Y₃Al₂Sn₂ (Immm) was studied in r²SCAN, where its ħω_p (intraband, unscreened) equals 3.14 eV, its smallest principal value of unscreened ħω_p equals 2.70 eV, its lowest plasmon energy ħω_pl equals 13.67 eV, its solar absorptance at zero transmittance equals 52 %, its T_vis of a 10 nm film equals 23 % and its hyperbolic window width equals 0.00 eV.
Within r²SCAN, SrYAuSi₃ (Fmmm) is found to have an ω_p of 3.22 eV, an rms Fermi velocity ⟨v_F²⟩^(1/2) of 4.95 ×10⁵ m/s, a resistivity–mean free path product (ρλ) of 24.2 ×10⁻¹⁶ Ω m², a ħω_p,min of 2.89 eV, an ω_p,max of 3.58 eV and a ρ_0λ along the best axis of 20.5 ×10⁻¹⁶ Ω m².
TaCoRh (C2/m) (-1% biaxial strain in the (001) plane) was studied in BEEF-vdW, where its electronic density of states near the Fermi level (within about 0.2 eV) equals 0.777 states/eV per atom, its energy relative to the unstrained structure equals 3.777 meV atom⁻¹ and its avg. in-plane stress (+ = tension) equals -4.182 GPa.
Ca2PdCu2 (Immm) was studied in r²SCAN, where its computed VBM–CBM gap equals 0.00 eV.
Within r2SCAN+U, SrMg₃₀NiO₃₂ (P4/mmm) is found to have a VB effective density of states at room temperature of 3e+20 cm⁻³, an energy offset ΔE to the next same-spin valence band of 0.11 eV and an absolute VBM↑–VBM↓ separation of 0.49 eV.
Within LDA, LiNbO3-type ZnGeO3 (R3c) is found to have a formation energy from the elements of -1.86 eV per atom.
Within BLYP, β-K3AlF6 (I4/m) is found to have a computed VBM–CBM gap of 6.28 eV.
A 2D sheet of Mg₂Al₂S₂Se₃ (P-3m1) (1 layer) was studied in rVV10, where its cleavage energy equals 0.31 J m-2.
V₂ZrS₄Te₂ (P-3m1) (on the lattice of Hf2ZrS4Te2) was studied in N12-SX, where its magnetic moment per atom equals 0.26 μB per atom.
MnCr₂VO₈ (Cmmm) was studied in r2SCAN+U, where its reflectivity at 450 nm equals 31 %, its reflectivity at 550 nm equals 22 %, its reflectivity at 633 nm equals 26 % and its reflectivity at 650 nm equals 27 %.
MgO was studied in GW (G0W0 from LDA), where its computed lowest direct bandgap equals 7.513 eV. When it is measured, the band gap is 7.8 eV (rock-salt, approximate).
ScPd₆Ga₂ (C2/m) was studied in r²SCAN, where its ε′(633 nm) equals -2.3 and its absorptive part ε_2 of the complex permittivity for 633 nm light equals 16.